Calculated properties

r2SCAN predicts that LaSbS (Pnma, orthorhombic) has a total magnetic moment per formula unit of 0.00 μB.

r²SCAN+rVV10 predicts that VLiO3 (Ama2, orthorhombic) has a magnetic moment per formula unit of 0.00 μB.

r²SCAN+rVV10 predicts that Pd8Ge (I4/mmm, tetragonal) has a total magnetic moment of 0.00 μB per formula unit.

HSE06 predicts that Mg2OSe (Pmmn, orthorhombic) has a total spin moment of 0.00 μB per formula unit.

PBE predicts that Ni25ZrY4 (Cmmm, orthorhombic) has a total magnetization per formula unit of 7.62 μ_B.

r2SCAN predicts that SnHfRh2 (P63/mmc, hexagonal) has a magnetic moment of 0.00 μB per formula unit.

r2SCAN predicts that Cu3Pd2Pm (Imm2, orthorhombic) (remark: 4f moments left out) has a magnetic moment of 0.00 μB/formula unit.

r2SCAN gives Be3ZnO4 (P-43m, cubic) a magnetic moment of 0.00 μB per formula unit.

HSE06 gives Cu3Au4Co (Pmmm, orthorhombic) (remark: doubtful: the cell isn't fully relaxed; another spin order may be lower) a magnetic moment of 2.23 μB per formula unit.

HSE06 predicts that Co4Fe (I4/m, tetragonal) has a total magnetization per formula unit of 11.21 μ_B.

r²SCAN+rVV10 predicts that HfZn (Pm-3m) has a magnetic moment of 0.00 μB/formula unit.

PBEsol predicts that Al3Hf3C5 (P63/mmc, hexagonal) has a net magnetic moment of 0.00 μB per formula unit.

r2SCAN predicts that Mn2Ca2C2N (C2/m, monoclinic) has a magnetic moment of 0.00 μB per formula unit.

r2SCAN gives Nb5W (P-3m1) a total spin moment of 0.00 μB per formula unit.

r²SCAN+rVV10 predicts that Be3As2 (I41/acd, tetragonal) has a net magnetic moment of 0.00 μB/formula unit.

r2SCAN gives PtMn (Imma, orthorhombic) a total spin moment of 0.00 μB per formula unit.

r²SCAN+U+rVV10 predicts that PdFe2I8 (C2/m, monoclinic) has a M_tot of 0.00 μB per formula unit.

r2SCAN gives CrAgGeS4 (Pm, monoclinic) a magnetic moment per formula unit of 0.00 μB.

PBE+U predicts that GdNaRb2F6 (I4/m, tetragonal) has a net moment of 7.0 μB/formula unit.

r²SCAN+rVV10 predicts that Cd2Hg2MgTe5 (I-4m2, tetragonal) has a net moment of 0.00 μB/formula unit.

vdW-DF2 gives L21 GaTiNi2 a net magnetic moment of 0.00 μB/formula unit.

r2SCAN predicts that ZnCu2Ti (P4/mmm, tetragonal) has a total spin moment of 0.95 μB/formula unit.

r2SCAN gives Pb26TeSe27 (I4/mmm, tetragonal) a total spin moment of 0.00 μB per formula unit.

LDA predicts that Pt4CrV (Pmmm, orthorhombic) (remark: another spin order may be lower) has a net moment of 0.71 μB/formula unit.

r2SCAN gives Cd2ZnBeSe4 (I-4) a magnetic moment of 0.00 μB/formula unit.

r2SCAN predicts that Mg2Sc2N (P-3m1, trigonal) (remark: the magnetic order is undecided) has a net moment per formula unit of 0.88 μB.

r²SCAN+rVV10 predicts that AlMnLaSrO6 (P4/nmm, tetragonal) has a magnetic moment of 0.00 μB per formula unit.

r²SCAN+D4 gives BOF (Pca21) a net magnetic moment of 0.00 μB per formula unit.

r2SCAN predicts that Ni2MgH3 (I4/mmm, tetragonal) has a net moment of 0.00 μB/formula unit.

PBE gives Ni2FeBe (P4/mmm, tetragonal) (remark: another spin order may be lower) a magnetic moment of 3.23 μB/formula unit.

r²SCAN+SOC gives TiCrSi2C4 (P3m1, trigonal) (remark: another spin order may be lower) a total magnetic moment of 1.99 μB/formula unit.

r2SCAN gives Sc2TcSi2 (P4/mbm) a magnetic moment per formula unit of 0.00 μB.